First-principles data

## HI2 (C2/m)
r2SCAN+rVV10 results
unit cell volume (Z = 4): 439.1 Å³

## rhombohedral Sb (No. 166)
r²SCAN results
unit cell volume (hexagonal axes): 188.9 Å³
number of atoms in the cell: 6

## TiV3C4 (No. 25)
GFN1-xTB (tight binding) results
unit cell volume (8 atoms): 87.59 Å³

## Mn5FeAl3 (No. 42)
PET-OMat-S (machine-learned potential) results
unit cell volume (Z = 4): 413.6 Å³
volume per atom: 11.49 Å³

## Y6Bi17RhO36 (No. 1)
r²SCAN results
unit cell volume (60 atoms): 1020 Å³

## Ta6Mo (I4/mmm)
EAM (force field) results
unit cell volume: 246.7 Å³
number of formula units Z: 2

## Ba2Mg4CoPt (No. 6)
GGA-PBEsol results
unit cell volume: 602.9 Å³
number of atoms in the cell: 24
volume per atom: 25.12 Å³

## ordered Si0.75Ge0.25SSe (No. 1)
PET-OMAD-S+D3(BJ) (machine-learned potential) results
unit cell volume (12 atoms): 273.1 Å³

## RbSc6N3S4 (No. 164)
r²SCAN results
unit cell volume (14 atoms): 225.5 Å³

## KRaAmWO6 (F-43m)
r²SCAN results
unit cell volume: 617.2 Å³
number of formula units Z: 4
volume per atom: 15.43 Å³

## PdSnSe2 (No. 166)
BLYP results
unit cell volume (hexagonal axes, 12 atoms): 286.3 Å³

## Si5C (No. 156)
SCAN+rVV10 results
unit cell volume: 99.70 Å³
number of formula units Z: 1
volume per atom: 16.62 Å³

## calcite-type AlBO3
r2SCAN+rVV10 results
unit cell volume (hexagonal axes): 236.1 Å³
number of formula units Z: 6

## Y2Zr2O7 (C2/m)
r2SCAN+D3(BJ)-ATM results
unit cell volume (Z = 2): 356.3 Å³
volume per atom: 16.19 Å³

## AlGeSb (P-3m1)
r²SCAN results
unit cell volume (6 atoms): 166.8 Å³
volume per atom: 27.79 Å³

## GeSb (No. 225)
GGA-PBEsol results
unit cell volume (Z = 4): 187.6 Å³

## Co2TiTe3 (No. 11)
r2SCAN+rVV10 results
unit cell volume (12 atoms): 277.9 Å³

## ordered Mg0.4Hg0.6Te (No. 44)
GGA-PBEsol results
unit cell volume: 682.1 Å³
number of atoms in the cell: 20

## ZnAlAsSe (No. 25)
HSE06 results
unit cell volume (4 atoms): 92.32 Å³

## Ge (No. 96)
GGA-PBEsol results
unit cell volume (12 atoms): 246.2 Å³

## MgZr2Tl (No. 225)
r²SCAN results
unit cell volume (Z = 4): 353.8 Å³

## ZrAs2 (No. 62)
GGA-PBE results
unit cell volume (Z = 4): 232.6 Å³

## AgZn2AlSe4 (I-42m)
r²SCAN results
unit cell volume (16 atoms): 378.6 Å³

## K2CuBi (No. 63)
PET-MAD-S 1.6 (machine-learned potential) results
unit cell volume: 549.0 Å³
number of atoms in the cell: 16

## Ba2PtIn2As3 (No. 187)
r2SCAN+rVV10 results
unit cell volume (8 atoms): 226.2 Å³
volume per atom: 28.27 Å³

## tetragonal BiFeO3
LDA+U results
unit cell volume (Z = 1): 63.06 Å³

## LaAlN2 (P4/nmm)
r2SCAN+rVV10 results
unit cell volume (8 atoms): 105.0 Å³

## AuPS4 (No. 5)
optB86b-vdW results
unit cell volume: 288.5 Å³
number of atoms in the cell: 12
volume per atom: 24.04 Å³

## La2PdIrMg4 (No. 38)
GGA-PBEsol results
unit cell volume: 362.6 Å³
number of atoms in the cell: 16

## NaAgO (I4/mmm)
HSE06 results
unit cell volume: 418.8 Å³
number of formula units Z: 8
volume per atom: 17.45 Å³

## BiIn3Te6 (P-1)
r²SCAN results
unit cell volume (Z = 2): 772.4 Å³
volume per atom: 38.62 Å³

## ordered Cd0.0625Zn0.9375GeAs0.5P1.5 (No. 1)
r2SCANh results
unit cell volume: 1319 Å³
number of atoms in the cell: 64